Zr9W4B in No. 194 / r²SCAN / volume of the unit cell: 558.0 Å³ / number of atoms in the cell: 28 / volume per atom: 19.93 Å³